HSE predicts that HfLiNSe [Pmmn] has a computed bandgap energy of 2.6 eV.

HSE predicts that Rb$_{2}$Se$_{2}$ [P$\bar{6}$2m] has a computed bandgap energy of 1.9 eV.

r2SCAN+rVV10, for the best-conducting or the mean polarisation gives YTeSe [Cmcm] a ħω at interband Im ε = 1 (best-conducting or mean polarization) of 0.66 eV and an energy of the lowest-lying plasmon mode for the most conducting or the mean polarization of 2.34 eV.

r²SCAN predicts that CuPd$_{2}$Zn [Fm$\bar{3}$m] (no spin) has a density ρ of 10.51 g/cm3, a cohesive energy of 3.81 eV atom⁻¹ and an electronic DOS g(E$_{F}$) of 0.16 per eV per atom.

GGA-PBE gives Cs4NiAu2O2 [I4/mmm] a magnetic moment per atom of 0.0 Bohr magnetons per atom.

GGA-PBEsol predicts that NbW [Pm$\bar{3}$m] has a V/N of 16 Å³/atom.

GGA-PBE gives CuITeZn [P3m1] a density ρ of 5.47 g/cm3, an energy relative to competing phases of 68 meV atom⁻¹ and a cohesive energy of 2.39 eV atom⁻¹.

LDA predicts that a nanosheet of MoO$_{6}$W [Pm] (1 layer) has a computed minimum vertical band gap of 2.114 eV.